DFT results

According to HSE06, ThAg2As2 (P-3m1) has a cell volume of 114.1 Å³, a number of formula units Z of 1 and a volume per atom of 22.82 Å³.
According to r2SCAN, trigonal Cd1 Pb2 Se3 (P3̄m1, #164) has a cell volume V of 163.0 Å³ and a number of atoms in the cell of 6.
According to PBEsol, defect chalcopyrite mercury gallium telluride (I4̄, #82) has a unit cell volume (14 atoms) of 438.6 Å³.
At the PBEsol level, monoclinic La1 O6 Sn2 Ta1 (C2/m, #12) shows a unit cell volume (Z = 2) of 306.5 Å³ and a volume per atom of 15.33 Å³.
According to PBE, monoclinic bismuth(III) bromide (BiBr₃) (C2/m, #12) has a conventional cell volume of 698.6 Å³ and a number of atoms in the cell of 16.
According to PET-OMat-S (machine-learned potential), hexagonal Co1 Cu6 Pt1 (P6̄m2, #187) has a unit cell volume (8 atoms) of 98.60 Å³.
At the PBE level, rhombohedral Bi1 Fe2 La1 O6 (R3, #146) shows a cell volume V (hexagonal axes, Z = 3) of 376.8 Å³.
According to HSE06, monoclinic Li2 Se2 Si1 Te2 Zn1 (C2, #5) has a volume of the conventional unit cell of 407.1 Å³ and a number of atoms in the cell of 16.
According to PBEsol, LaCu5 (F-43m) has a cell volume V (Z = 4) of 355.0 Å³ and a volume per atom of 14.79 Å³.
At the PBEsol level, MgCdO2 (R3m) shows a volume of the unit cell (hexagonal axes) of 167.6 Å³ and a number of formula units Z of 3.
According to r2SCAN+rVV10, trigonal Ba1 Na2 O2 (P3̄m1, #164) has a unit cell volume (5 atoms) of 83.05 Å³.
At the HSE06 level, Hf2ZrSiC4 (P3m1) shows a cell volume (8 atoms) of 116.7 Å³.
According to r2SCAN, tetragonal Cr1 Ga4 V4 (I4/mmm, #139) has a unit-cell volume (Z = 2) of 251.3 Å³ and a volume per atom of 13.96 Å³.
According to LDA, hexagonal Cu1 In1 Zr1 (P6₃mc, #186) has a unit cell volume (Z = 2) of 107.2 Å³.
According to r2SCAN, Pd3Ag (Pm-3m) has a cell volume of 61.80 Å³, a number of atoms in the cell of 4 and a volume per atom of 15.45 Å³.
According to PBE+D3(BJ), TaMo3Se5Te3 (Pm) has a unit cell volume (12 atoms) of 260.0 Å³ and a volume per atom of 21.66 Å³.
According to PBEsol, trigonal Cd1 Mg1 Se1 Te1 (P3m1, #156) has a unit-cell volume of 122.1 Å³, a number of formula units Z of 1 and a volume per atom of 30.51 Å³.
According to SCAN+rVV10, rhombohedral titanium(I) fluoride (TiF) (R3̄m, #166) has a unit cell volume (hexagonal axes) of 154.6 Å³ and a number of atoms in the cell of 12.
At the PBEsol level, tetragonal Cr1 Nb5 O6 (P4/mmm, #123) shows a conventional cell volume (Z = 1) of 142.6 Å³ and a volume per atom of 11.88 Å³.
According to r2SCAN, orthorhombic selenious anhydride (SeO₂) (Fdd2, #43) has a conventional cell volume of 339.6 Å³ and a number of formula units Z of 8.
At the PBE+D3(BJ) level, trigonal S1 Se1 Zr1 (P3m1, #156) shows a unit cell volume (6 atoms) of 140.7 Å³.
At the r2SCAN+rVV10 level, KTl2PdCl5 (P4/mmm) shows a conventional cell volume of 256.9 Å³ and a number of atoms in the cell of 9.
At the r2SCAN+rVV10 level, monoclinic Br6 Cd1 Cs2 (P2/m, #10) shows a conventional cell volume of 344.9 Å³, a number of atoms in the cell of 9 and a volume per atom of 38.32 Å³.
According to PBEsol, cubic ordered Si₀.₈₇₅Ge₀.₁₂₅ (P4̄3m, #215) has a cell volume (8 atoms) of 163.3 Å³.